We ran r²SCAN+rVV10 on the (111) surface plane of YbPo (space group Fm-3m, no. 225) (top layer half a plane of Po, then Yb) and found that its outer atoms move out from slab middle (Po) is 0.07 Å. We ran r²SCAN+rVV10 on the (110) surface plane of AgCuZnSiTe4 (space group I-4, no. 82) (top layer half a plane of AgCuTe2, then Te) and found that its outer atoms move out from slab middle (Te) is 0.04 Å, its outer atoms move out from slab middle (Cu) is -1.97 Å and its outer atoms move out from slab middle (Ag) is -0.60 Å. When the (100) surface plane of Ca3Ag4Ge4 (calcium silver germanide) (space group Immm, no. 71) (top layer Ca3Ag4Ge4, then Ca3Ag4Ge4) is calculated with r2SCAN, the outer atoms move out from slab middle (Ag) is -0.19 Å and the outer atoms move out from slab middle (Ge) is 0.14 Å. When the (010) surface plane of BaSrAuGe2Si (space group Fmmm, no. 69) (top layer half a plane of BaSr, then AuGe2Si) is calculated with r2SCAN, the outer atoms move out from slab middle (Ba) is -0.19 Å and the outer atoms move out from slab middle (Sr) is -0.51 Å. We ran r2SCAN on the (100) surface plane of α-CsB5O8 (top layer O, then O and BO) and found that its outer atoms move out from slab middle (O) is -0.31 Å. We ran r²SCAN+rVV10 on the (100) surface plane of BiS2 (bismuth sulfide) (space group P21, no. 4) (top layer S, then S and BiS) and found that its outer atoms move out from slab middle (S) is -0.10 Å. When the (0001) surface plane of SrGeWO6 (space group P312, no. 149) (top layer half a plane of Sr, then 3 O) is calculated with r2SCAN, the outer atoms move out from slab middle (Sr) is -0.51 Å. We ran r2SCAN on the (10-14) surface plane of LaZnAsO (space group R-3m, no. 166) (top layer ZnO, then LaAs) and found that its outer atoms move out from slab middle (O) is -0.31 Å and its outer atoms move out from slab middle (Zn) is -0.52 Å. We ran r2SCAN on the (14-50) surface plane of intermetallic Zr3Pt4 (space group R-3, no. 148) (top layer Pt, then Zr) and found that its outer atoms move out from slab middle (Pt) is -0.25 Å. When the (101) surface plane of TiAl3-type TaGa3 (top layer half a plane of Ga, then Ga and Ta) is calculated with r2SCAN, the outer atoms move out from slab middle (Ga) is -0.16 Å. We ran r2SCAN on the (100) surface plane of ZrPdSi (zirconium palladium silicide) (space group Pnma, no. 62) (top layer Zr, then Pd) and found that its outer atoms move out from slab middle (Zr) is -0.24 Å. We ran r2SCAN on the (001) surface of Ba2ZnSi2O7 (space group C2/c) (ending in O over Ba and SiO) and found that its outer atoms move out from slab middle (O) is -0.08 Å. We ran r2SCAN on the (001) surface plane of YPtSi (yttrium platinum silicide) (space group Pnma, no. 62) (top layer PtSi, then Y) and found that its outer atoms move out from slab middle (Si) is -0.07 Å and its outer atoms move out from slab middle (Pt) is -0.34 Å. When the (010) surface plane of C30H26Cu3N4O10 (space group P-1, no. 2) (top layer H (out of 4 H), then half a plane of H, C, C, half a plane of H, C, 3 H (out of 4 H) and C) is calculated with r²SCAN+rVV10, the outer atoms move out from slab middle (H) is -0.19 Å. We ran r2SCAN on the (001) surface plane of intermetallic ScNiRu (space group Imma, no. 74) (top layer half a plane of Ni, then Sc) and found that its outer atoms move out from slab middle (Ni) is -0.20 Å. When the (110) surface plane of Sm2(CN2)3 (space group C2/m, no. 12) (top layer CN2, then Sm) is calculated with r2SCAN, the outer atoms move out from slab middle (C) is -0.12 Å. When the (110) surface plane of MgZnRhO4 (magnesium zinc rhodium oxide) (space group Imma, no. 74) (top layer half a plane of Zn, then MgRhO4) is calculated with r2SCAN, the outer atoms move out from slab middle (Zn) is -0.86 Å. When the (10-11) surface of Ga2Al4O9 (space group P-3c1) (ending in 3 O over GaAl2) is calculated with r2SCAN, the outer atoms move out from slab middle (O) is 0.13 Å. When the (100) surface plane of Cu2In2O5 (copper indium oxide) (space group Pna21, no. 33) (top layer half a plane of O, then Cu, In, half a plane of O, O, 2 O, In, Cu, Cu, In, 2 O, O, 2 O, In, Cu, Cu, In, 2 O and O) is calculated with r2SCAN, the outer atoms move out from slab middle (O) is -0.08 Å. We ran r2SCAN on the (100) surface plane of tetragonal MnFeAs (top layer half a plane of MnFeAs, then MnFeAs) and found that its outer atoms move out from slab middle (Mn) is -0.43 Å, its outer atoms move out from slab middle (Fe) is -0.47 Å and its outer atoms move out from slab middle (As) is 0.02 Å. When the (10-11) surface plane of ordered Ga0.25Al1.75O3 (space group R-3, no. 148) (top layer 4 O, then 4 Al) is calculated with r2SCAN, the outer atoms move out from slab middle (O) is -0.06 Å. We ran r2SCAN on the (010) surface of HfFe2Si2 (space group Pbcm) (ending in Fe over Si) and found that its outer atoms move out from slab middle (Fe) is -0.13 Å. We ran r2SCAN on the (010) surface of Zr2As2TeSe (space group Imm2) (ending in As over Zr2TeSe) and found that its outer atoms move out from slab middle (As) is -0.09 Å. When the (100) surface of CsSbClF3 (space group I-42m) (ending in 2 F over Sb2Cl, half a plane of F, half a plane of F and Cs4Cl2) is calculated with r2SCAN, the outer atoms move out from slab middle (F) is -0.06 Å.